r²SCAN run on B₄N₂AsSb in #115 finished: density = 5.305 g/cm³, mean distance to the nearest neighbour = 1.825 Å, lattice constant a = 3.070 Å, lattice constant c = 8.901 Å, mean distance from the B site to its 2 nearest neighbours = 1.742 Å
r²SCAN run on CuRhSr in #74 finished: density = 7.60 g/cm³, energy above competing phases = 15 meV/atom, cohesive energy = 3.91 eV/atom, states at Fermi level = 0.63 per eV per atom
r²SCAN run on MnNi₂Te₃ in #11 finished: density = 6.58 g/cm³, energy above competing phases = 47 meV/atom, cohesive energy = 3.51 eV/atom, states at Fermi level = 0.64 per eV per atom
r2SCAN+rVV10 run on amorphous As39Te61 (remark: a learned potential made the glass) finished: density = 5.43 g/cm³
HSE06+D3 run on Sn₃Se₄ in #166 finished: density = 6.35 g/cm³, energy above competing phases = 57 meV/atom
r2SCAN+D4 run on W₂Sb₂O₁₁ in #155 finished: density = 5.99 g/cm³, energy above competing phases = 70 meV/atom
optB86b-vdW run on BiCu in #14 finished: density = 9.70 g/cm³, states at Fermi level = 0.33 per eV per atom
r2SCAN+rVV10 run on Pd₃Te₄ in #12 finished: density = 8.47 g/cm³, energy above competing phases = 12 meV/atom, cohesive energy = 3.69 eV/atom, states at Fermi level = 0.43 per eV per atom
r2SCAN+rVV10 run on wolframite-type ScNbO4 in P2/c finished: density = 4.84 g/cm³, energy above competing phases = -54 meV/atom, cohesive energy = 7.14 eV/atom
r2SCAN+rVV10 run on amorphous Al₀.₄₆Si₀.₄₂Ca₀.₁₂O₁.₂₆N₀.₂₆ (remark: a learned potential made the glass) finished: density = 2.859 g/cm³, Young's modulus = 125 GPa, mean coordination of the cations = 4.40, mean bond length = 1.857 Å, formation energy = -2.78 eV/atom
r2SCAN+rVV10 run on amorphous TiO₂-Bi₂O₃-Ga₂O₃ (19.5 mol% Bi₂O₃ and 10.4 mol% Ga₂O₃, balance TiO₂) (remark: a learned potential made the glass) finished: density = 5.796 g/cm³, Young's modulus = 82.337 GPa, mean coordination of the cations = 5.363, mean bond length = 2.051 Å, formation energy = -2.575 eV/atom
r²SCAN run on KInO2 in Pna21 finished: density = 4.360 g/cm³, mean distance to the nearest neighbour = 2.202 Å, lattice constant a = 5.646 Å, lattice constant b = 8.931 Å, lattice constant c = 5.616 Å, mean distance from the In site to its 4 nearest neighbours = 2.064 Å
PBEsol run on Hg5MgS4Te2 in P3m1 finished: density = 7.042 g/cm³, mean distance to the nearest neighbour = 2.587 Å, lattice constant a = 4.282 Å, lattice constant c = 20.95 Å, mean distance from the Hg site to its 4 nearest neighbours = 2.652 Å
r2SCAN+rVV10 run on NiZnSb₂S₅ in #14 finished: density = 4.50 g/cm³, energy above competing phases = 57 meV/atom, cohesive energy = 3.51 eV/atom
r²SCAN run on VTiO₄ in #65 finished: density = 4.46 g/cm³, cohesive energy = 6.39 eV/atom, states at Fermi level = 0.078 per eV per atom
r2SCAN+rVV10 run on amorphous Si76Y17B7 oxide (remark: a learned potential made the glass) finished: density = 2.736 g/cm³, Young's modulus = 65.676 GPa, mean coordination of the cations = 4.250, mean bond length = 1.771 Å, formation energy = -3.066 eV/atom
r2SCAN+rVV10 run on amorphous Al₂O₃-La₂O₃-Y₂O₃-HfO₂ (27.8 mol% La₂O₃, 19.4 mol% Y₂O₃ and 14.8 mol% HfO₂, balance Al₂O₃) (remark: a learned potential made the glass) finished: density = 5.24 g/cm³
r²SCAN run on NaCd2AlSe3S in Cm finished: density = 4.236 g/cm³, mean distance to the nearest neighbour = 2.441 Å, lattice constant a = 8.905 Å, lattice constant b = 8.827 Å, lattice constant c = 6.956 Å, β of the conventional cell = 128.8 °
r²SCAN run on TaNi4CuZn3Ga in R3m finished: density = 9.99 g/cm³, cohesive energy = 4.02 eV/atom, states at Fermi level = 0.505 per eV per atom
r²SCAN run on cerium(IV) silicate (CeSiO₄) in #141 finished: density = 5.06 g/cm³, energy above competing phases = 22 meV/atom, cohesive energy = 6.68 eV/atom
r²SCAN run on lithium thioindate (LiInS₂) in #33 finished: density = 3.37 g/cm³, energy above competing phases = -63 meV/atom, cohesive energy = 3.61 eV/atom; vs experiment: density = 3.54 g/cm³ (orthorhombic)
r2SCAN+rVV10 run on SnGa₄Sb₂Se in #121 finished: density = 5.44 g/cm³, energy above competing phases = 47 meV/atom, cohesive energy = 3.21 eV/atom